| Compound | Symmetry | Theory | Result |
|---|---|---|---|
| C$_{13}$H$_{11}$CuN$_{3}$O$_{2}$S | P$\bar{1}$, triclinic | r2SCAN+rVV10 | shortest O–H bond length 0.97 angstrom; shortest C–H bond length 1.08 angstrom; shortest C–N bond length 1.17 angstrom; closest C–C contact distance 1.36 angstrom; shortest C–S bond length 1.63 angstrom; shortest Cu–O bond length 1.97 angstrom |
| Sr$_{3}$Ga$_{3}$Al$_{2}$ | Pnma, orthorhombic | r2SCAN | shortest Ga–Al bond length 2.62 angstrom; shortest Sr–Ga bond length 3.25 angstrom |